Calculated properties

formula, space group, functional, result
P2O2Se, I4/mmm, SevenNet-0 (machine-learned potential), conventional cell volume 117.1 Å³; number of atoms in the cell 10
VTiHfN3, Imm2, PET-OMat-S (machine-learned potential), unit-cell volume 122.5 Å³; number of formula units Z 2
β-Cu2BaS2, -, r²SCAN, volume of the conventional unit cell 191.1 Å³; number of formula units Z 2
Al5AgIrY, C2/m, r²SCAN+D3(BJ), unit cell volume (Z = 4) 571.5 Å³
Fe2VO5, P4122, r²SCAN+U, cell volume 395.5 Å³; number of formula units Z 4
Rh5Ta, P-62m, r²SCAN, unit cell volume (Z = 1) 85.55 Å³; volume per atom 14.26 Å³
AuSr2O3, Immm, r²SCAN, unit cell volume (12 atoms) 192.0 Å³
SnSeTe, C2, PBEsol, cell volume V 368.8 Å³; number of formula units Z 4
Rh2CeSi, Cmcm, r²SCAN, unit-cell volume (Z = 4) 291.8 Å³
PbSiCSn, P3m1, PBE, conventional cell volume 169.8 Å³; number of formula units Z 2; volume per atom 21.23 Å³
Be4Li2NaKSb4, C2/m, PET-OMAD-S (machine-learned potential), cell volume 489.5 Å³; number of formula units Z 2
Zn2Cd4Pm, I4/mmm, r²SCAN, unit-cell volume 291.3 Å³; number of atoms in the cell 14